Computed values

Task: estimate the B3PW91 result for Au3NbTe4 in P-42m (remark: doubtful: it includes the strain energy of another functional's geometry).
Answer: E − E(P-43m ordering) 201.6 meV per atom